Computed values

At the DFT-r2SCAN level, Rb2MnI6 (Fm-3m) (on the lattice of K2MnI6) shows a magnetic moment of 0.3 μ_B/atom.
At the r2SCAN+rVV10 level, orthorhombic RuTa3S8 (No. 44) shows a magnetic moment of 0.0 μ_B/atom.
According to DFT-r2SCAN, Y3ScRh (C2/m) has a magnetic moment of 0.2 μ_B/atom.
According to r2SCAN+U, orthorhombic Eu2CrO3 (No. 71) has a magnetic moment of 0.0 μ_B/atom.
At the HSE06+D3 level, hexagonal CdS (No. 180) shows a magnetic moment of 0.0 μ_B/atom.
At the r2SCAN+rVV10 level, tetragonal Zn3TeO4Se2 (No. 99) shows a magnetic moment of 0.0 μ_B/atom.
According to r2SCAN+U, BaCrSi4O10 (P4/ncc) has a magnetic moment of 0.0 μ_B/atom.
According to SOGGA, the (110) surface of Ir5Co4 (I4/mmm) (11.0 Å film) (remark: not the ground state) has a magnetic moment of 0.8 μ_B/atom.
At the r2SCAN+U level, triclinic RaFe2F7 (No. 2) shows a magnetic moment of 0.1 μ_B/atom.
At the DFT-PBEsol level, rhombohedral Nb2V3Ge (No. 166) shows a magnetic moment of 0.0 μ_B/atom.
At the DFT-r2SCAN level, trigonal Rb2LiMnH6 (No. 164) shows a magnetic moment of 0.2 μ_B/atom.
At the DFT-r2SCAN level, monoclinic LiSr3AlSb2Se2 (No. 14) shows a magnetic moment of 0.0 μ_B/atom.
At the DFT-r2SCAN level, perovskite CaRhO3 shows a magnetic moment of 0.2 μ_B/atom.
At the DFT-r2SCAN level, rhombohedral Cu6In (No. 166) shows a magnetic moment of 0.0 μ_B/atom.
According to DFT-HSE06, orthorhombic Sc3Hf2TaCo6 (No. 65) has a magnetic moment of 0.3 μ_B/atom.
According to r2SCAN+U, monoclinic AgCuGaF6 (No. 15) has a magnetic moment of 0.0 μ_B/atom.